DFT results

According to mBJ, LiSc(CN2)2 (P2/m) has a calculated excess of the least direct gap over the band gap in mBJ of 0.05 eV.